DFT results

r2SCAN gives NdAsS (space group Pnma, orthorhombic) (remark: metallic, and in good metals electrons carry most of the heat) a bulk/shear modulus ratio of 1.54, a speed of sound (longitudinal) of 5.02 km s⁻¹, a S-wave velocity VS of 2.96 km s⁻¹, an average speed of sound of 3.28 km s⁻¹, a Debye temperature of 345 K and a κ_min of 0.76 W/(m·K).

PBEsol gives MoGa (space group Pnma, orthorhombic) a ΔEf of 0.1 eV atom⁻¹.

phonons alone in r2SCAN, at 300 K predicts that BaPd2In (space group Pmmn, orthorhombic) has a r2SCAN electron mean free path at 300 K, including any spin-orbit correction of 14.7 nm and a ρph(300 K) of 13.85 uOhm cm.

r2SCAN predicts that V2RhPd6 (space group C2/m) has a n(V 3d) per atom summed over filled states of 3.7, a normalized first moment of the occupied V 3d projected density of states about EF of -2.05 eV, a n(Rh 4d) per atom summed over filled states of 8.3, a normalized first moment of the occupied Rh 4d projected density of states about EF of -2.74 eV, a n(Pd 4d) per atom summed over filled states of 9.2 and a normalized first moment of the occupied Pd 4d projected density of states about EF of -3.17 eV.

r2SCAN predicts that TaMn4Zn (space group F-43m, cubic) has an avg. Bader vol. (Ta) of 16.0 Å3, an avg. Bader vol. (Mn) of 12.6 Å3 and an avg. Bader vol. (Zn) of 13.5 Å3.

r2SCAN predicts that Zr3Rh2PdZnIn2 (space group Amm2, orthorhombic) has a C44 of 48.2 GPa, a C55 of 70.5 GPa and a C66 of 64.9 GPa.

r2SCAN+rVV10 with HSE06 band edges predicts that I-42d MgGeP2(110) on I-42d AgAlSe2(110), fit 2 (remark: this method missed its lab check) has a valence band step from AgAlSe2 to MgGeP2 of 0.36 eV and a conduction band step from AgAlSe2 to MgGeP2 of 0.13 eV.

r2SCAN predicts that Zr3NiRhAuAl3 (space group P-6) (remark: metallic, and in good metals electrons carry most of the heat) has a bulk/shear modulus ratio of 2.03, a speed of sound (longitudinal) of 5.70 km s⁻¹, a S-wave velocity VS of 3.11 km s⁻¹, an average speed of sound of 3.46 km s⁻¹, a Debye temperature of 400 K and a κ_min of 0.99 W/(m·K).

r2SCAN predicts that the ErPt2/6H-SiC (000-1) interface has an energy per unit interface area of 1.06 J/m^2.

r2SCAN gives CaIrSn2 (space group Cmcm, orthorhombic) a linear strain along a (%) per 1% increase in volume of 0.17, a Δb/b (%) per 1% ΔV/V of 0.43 and a Δc/c (%) per 1% ΔV/V of 0.41.

r2SCAN gives Ge3Si2C (space group I-4m2, tetragonal) (under 2.5 GPa pressure) a density of states N(E) averaged over approximately EF ± 0.2 eV of 0.023 states/eV per atom.

HSE06 gives ScCo3GeC (space group P6/mmm, hexagonal) a calculated energy gap of 0.0 eV.

r2SCAN + SOC predicts that electron transport in barium magnesium orthosilicate (space group P63, hexagonal) has a Seebeck coefficient at 900 K and a carrier concentration of 1e+18 cm⁻³ of -548 μV/K, a Seebeck coefficient at 900 K and a carrier concentration of 1e+19 cm⁻³ of -351 μV/K and a Seebeck coefficient at 900 K and a carrier concentration of 1e+20 cm⁻³ of -167 μV/K.

PBEsol gives FePd2Se2 (space group Ibam) a density of states N(E) averaged over approximately EF ± 0.2 eV of 0.512 states/eV per atom, a DOS spin polarization near EF of -8.68 % and a maximum atom-resolved spin moment of 0.214 μ_B.

r2SCAN+U predicts that TiV2O7 (space group P1) has a net magnetic moment μ of 0.0 μB/atom.

r2SCAN gives the Ta2BC(010) surface (space group Cmcm, orthorhombic) a surface formation energy of 2.0 J/m^2.